optB86b-vdW predicts that rock-salt BaO has a conventional cell volume of 168.2 Å³ and a number of atoms in the cell of 8.
r2SCAN+D4 gives PtGeTe (#198) a conventional cell volume of 247.1 Å³ and a number of atoms in the cell of 12.
HSE12 gives MgPb4S3Se2 (#160) a conventional cell volume (hexagonal axes) of 1000 Å³ and a number of formula units Z of 3.
DFT (PBE) predicts that NaLaO2 (R-3m) has a conventional cell volume (hexagonal axes) of 200.0 Å³ and a number of formula units Z of 3.
PBEsol+D3(BJ) gives wurtzite ZnO (P63mc) a conventional cell volume (4 atoms) of 46.36 Å³.
DFT (r2SCAN) gives Mn2RhO6 (manganese rhodium oxide) (#136) a conventional cell volume (Z = 2) of 172.1 Å³ and a volume per atom of 9.560 Å³.
DFT (r2SCAN) predicts that SrMgZnN2 (strontium magnesium zinc nitride) (#107) has a conventional cell volume (Z = 2) of 162.4 Å³ and a volume per atom of 16.24 Å³.
DFT (r2SCAN) predicts that SrCa2PbTe4 (strontium calcium lead telluride) (#10) has a conventional cell volume (Z = 1) of 276.1 Å³.